Simulation summary

Crystal & Symmetry & Theory & ΔHf [eV atom⁻¹] \\
\hline
tetragonal Al₂IrRhFe₂Ti₂ & P-4m2, tetragonal & r²SCAN & -0.76 \\
monoclinic RhLuF₇ & P2₁, monoclinic & r²SCAN & -2.88 \\
orthorhombic PdCs₂Br₃Cl & Amm2, orthorhombic & r²SCAN+rVV10 & -1.45 \\
monoclinic Al₂AgCr & Pm, monoclinic & r²SCAN & -0.03 \\
cubic TmLiFr₂At₆ & Fm-3m, cubic & r²SCAN+rVV10 & -1.39 \\
tetragonal CoCuTl₂F₆ & I4/mmm, tetragonal & r²SCAN+U & -2.05 \\
rhombohedral UInBr₆ & R-3, rhombohedral & r²SCAN+U & -1.25 \\
orthorhombic AuAgY₂Ca₂Te₆ & Amm2, orthorhombic & GGA-PBEsol & -1.15 \\
LaRuGe & P4/nmm & PET-MAD-S 1.6 (machine-learned potential) & -0.74 \\
monoclinic Mn₂Sr₅N₆ & C2/c, monoclinic & r²SCAN & -0.85 \\
GaMo4S8 & F-43m & HSE & -0.89 \\
orthorhombic Cu₄AgIn₃Co₂ & Amm2, orthorhombic & MACE-MPA-0 (machine-learned potential) & 0.18 \\